Simulation summary

1. AlAu2Ca2 (C2/c, monoclinic): PET-OMat-S (machine-learned potential) cell volume V (Z = 4) 477.1 Å³
2. Ni3Rh2 (Immm): r²SCAN cell volume V (10 atoms) 120.9 Å³, volume per atom 12.09 Å³
3. Ni2MgSi (Pnma, orthorhombic): r²SCAN cell volume V (16 atoms) 209.3 Å³, volume per atom 13.08 Å³
4. Sc2CoIr5B2 (P4/mbm): r²SCAN cell volume V (Z = 2) 263.8 Å³
5. Sc2CuLiS4 (I-42m, tetragonal): HSE12 cell volume V 350.9 Å³, number of formula units Z 2
6. IrAu (Pm-3m): SCAN cell volume V (2 atoms) 30.60 Å³, volume per atom 15.30 Å³
7. WTiAs (P-62m, hexagonal): r²SCAN cell volume V (9 atoms) 139.8 Å³
8. LaBiAl2O6 (I-42m): r²SCAN cell volume V (Z = 2) 216.0 Å³